Within LDA, Cd7MgSSe7 (space group P3m1) (remark: doubtful: it includes the strain energy of another functional's geometry) is found to have an E_f of -0.61 eV per atom. Within r2SCAN, Sn5Y (space group Pmmn) is found to have an Y 4d orbital occupancy per atom of 2.3, an E_F-referenced center of mass of the occupied Y 4d partial DOS of -2.28 eV, a Sn 5s orbital occupancy per atom of 1.5, an E_F-referenced center of mass of the occupied Sn 5s partial DOS of -6.82 eV, a Sn 5p orbital occupancy per atom of 2.4 and an E_F-referenced center of mass of the occupied Sn 5p partial DOS of -3.10 eV. Within r2SCAN+rVV10, MgSO4·11H2O (space group P-1) is found to have an average net Bader charge per Mg atom of 1.78 e, an average net Bader charge per H atom of 0.64 e, an average net Bader charge per S atom of 4.08 e and an average net Bader charge per O atom of -1.32 e. Within r2SCAN, TiBaO3 (space group C2/c) (at a temperature of 300 K) is found to have a lattice thermal conductivity along the a axis within a single 100 nm grain of 1.1 W/(m K), a b-axis κ_ph within one 100 nm crystallite of 1.1 W/(m K) and a lattice thermal conductivity along the c axis within a single 100 nm grain of 2.2 W/(m K). Nb2CoCa3O9 (space group P2_1/c) was studied in HSE06, where its electronic dielectric constant equals 4.38, its refr. index equals 2.09, its n_max − n_min equals 0.022, its electronic zero-frequency reflectivity R(0) equals 0.125 and its electronic polarizability equals 22.7 Å³ per formula unit. Within PBEsol, the (001) surface of Sc3Se2S (space group Immm) (22.8 Å film) is found to have a γ_surf of 0.80 J/m2. Ga2CuPd9 (space group P4/mmm) was studied in r2SCAN, where its ε″ (interband, 0.5 eV) equals 130, its ε″ (interband, 0.75 eV) equals 76, its ε″ (interband, 1 eV) equals 42, its ε″ (interband, 1.25 eV) equals 30, its ε″ (interband, 1.5 eV) equals 29 and its ε″ (interband, 2 eV) equals 20. AgTe2 (space group C2/c) was studied in OFR2, where its calculated band-gap energy equals 0.00 eV. Pd4NbHf (space group Pmmm) (keeping the TaNbPd4 lattice) was studied in PBEsol, where its density of states N(E) averaged over approximately E_F ± 0.2 eV equals 0.622 states/eV per atom, its intraband plasma frequency ω_p (isotropic average) equals 5.311 eV and its orientation-averaged ρλ product equals 9.507 10⁻¹⁶ Ω m². PdGaSn (space group F-43m) (on the lattice of PdAlSn) was studied in r2SCAN+D3(BJ)-ATM, where its density of states N(E) averaged over approximately E_F ± 0.2 eV equals 0.302 states/eV per atom and its mean Fermi speed equals 11.15 10⁵ m/s. NdB3O6 (space group C2/c) was studied in r2SCAN, where its E_f equals -2.96 eV per atom. NiMnSrP2(101) (space group I-4m2) (outermost layer P, subsurface Ni and, on the other side, outermost layer P, subsurface Mn) was studied in r2SCAN, where its mean surface excess energy per unit area equals 1.01 J/m2 and its half the trace of the mean surface stress tensor (tensile positive) equals 0.2 N/m. Within HSE06+SOC, holes in Al2Mg2Se5 (space group P-3m1) is found to have a thermoelectric power at room temperature and a carrier density of 1e+18 cm⁻³ of 459 μV K⁻¹, a thermoelectric power at room temperature and a carrier density of 1e+19 cm⁻³ of 262 μV K⁻¹, a thermoelectric power at room temperature and a carrier density of 1e+20 cm⁻³ of 90 μV K⁻¹ and a thermoelectric power at room temperature and a carrier density of 1e+21 cm⁻³ of 60 μV K⁻¹. Within PBE0-1/3, ZnMg2N2 (space group I4/mmm) (uniaxially strained by +2% along [100]) is found to have a calculated E_g^dir of 2.664 eV. Within r2SCAN, Rh3Sm2Ge5 (space group Ibam) is found to have an incompressibility of 134 GPa. ZnSe(110) (F-43m) covered by CuGaSe2(110) (I-42d) was studied in r2SCAN+rVV10, where its interfacial separation energy per unit area equals 1.07 J/m2, its minimum atom–atom separation across the interface equals 2.39 Å and its potential step due to the interface dipole equals 0.15 eV.